Computed values

Zr4MnCu3 in P4/mmm, tetragonal; r²SCAN; magnetic moment: 0.42 μB/formula unit
Cu2BeGeS4 in I-4, tetragonal; r2SCANh; total magnetic moment per formula unit: 0.00 μB
YCoMnO5 in P4/mmm, tetragonal; r2SCAN+U; net magnetic moment: 3.00 μB per formula unit
SnVS2 in P-6m2, hexagonal; r2SCAN+rVV10; net magnetic moment: 0.00 μB per formula unit
Ti2Ag in Cmcm, orthorhombic; v2-sregTM (remark: other calculations of this phase find no net moment); magnetic moment: 0.89 μB per formula unit
K2CuO2 in I4/mmm, tetragonal; DFT-LDA (remark: another spin order may be lower); total magnetic moment per formula unit: 1.00 μB
BaTe3O8 in P42/m; HSE06+D3; magnetic moment: 0.00 μB per formula unit
Ni2(PO4)F in P-1, triclinic; r2SCAN+U; net magnetic moment: 0.00 μB per formula unit